Simulation summary

## GeSiO4 [I-4]
PBEsol results
cell volume V: 184.6 Å³
number of formula units Z: 2
volume per atom: 15.39 Å³

## Hf2S3Se [Pm]
rVV10 results
cell volume V: 141.3 Å³
number of formula units Z: 1
volume per atom: 23.55 Å³

## Nb5CrW4 [Cm]
PBEsol results
cell volume V: 322.1 Å³
number of formula units Z: 2

## beta-SrHfS3
r²SCAN+rVV10 results
cell volume V (20 atoms): 460.2 Å³

## ZrMoS4 [Pm]
SCAN+rVV10 results
cell volume V (6 atoms): 119.7 Å³

## rhombohedral SbAl4PAs4 [R3m, No. 160]
r2SCAN results
cell volume V (hexagonal axes): 726.6 Å³
number of atoms in the cell: 30

## monoclinic Y2Ru2Si [C2/c, No. 15]
r2SCAN results
cell volume V (Z = 4): 392.4 Å³

## trigonal Y3Ni25 [P-3m1, No. 164]
r2SCAN results
cell volume V: 695.5 Å³
number of atoms in the cell: 56

## orthorhombic Ti2SnN [Cmcm, No. 63]
r2SCAN results
cell volume V: 259.0 Å³
number of formula units Z: 4

## tetragonal Pb2TiTaO6 [P4/mmm, No. 123]
SCAN+rVV10 results
cell volume V (10 atoms): 127.1 Å³

## orthorhombic BaMgTaN3 [Cmcm, No. 63]
r2SCAN results
cell volume V: 358.1 Å³
number of formula units Z: 4

## ZnSe
r2SCAN results
cell volume V (8 atoms): 180.8 Å³

## rhombohedral GdLuO3 [R3c, No. 161]
r2SCAN results
cell volume V (hexagonal axes): 429.9 Å³
number of formula units Z: 6
volume per atom: 14.33 Å³

## hexagonal close-packed Ti
r2SCAN results
cell volume V (2 atoms): 34.60 Å³

## rhombohedral TiNi2Si3 [R3m, No. 160]
r2SCAN results
cell volume V (hexagonal axes, 18 atoms): 245.5 Å³

## orthorhombic Ca2HfO4 [Pbam, No. 55]
r²SCAN+U results
cell volume V: 183.4 Å³
number of formula units Z: 2

## cubic CoIr3 [Pm-3m, No. 221]
PBEsol results
cell volume V: 52.68 Å³
number of formula units Z: 1

## GeSi4C5 [Imm2]
PBE results
cell volume V (20 atoms): 217.9 Å³

## orthorhombic PrCuSn2 [Cmcm, No. 63]
r2SCAN results
cell volume V (16 atoms): 382.1 Å³
volume per atom: 23.88 Å³

## Zn4In2Ga5 [P-1]
r2SCAN results
cell volume V (Z = 1): 207.0 Å³
volume per atom: 18.82 Å³

## Zn3Hg2STe4 [R3m]
r2SCAN results
cell volume V (hexagonal axes, 30 atoms): 881.2 Å³
volume per atom: 29.37 Å³

## cubic Ra2CaRuO6 [Fm-3m, No. 225]
r2SCAN results
cell volume V (40 atoms): 600.8 Å³

## Ba2BiSbO6 [C2/m]
PBEsol results
cell volume V (20 atoms): 311.1 Å³

## BaSr3Nb2Mo2O12 [P-4]
r2SCAN results
cell volume V: 264.0 Å³
number of atoms in the cell: 20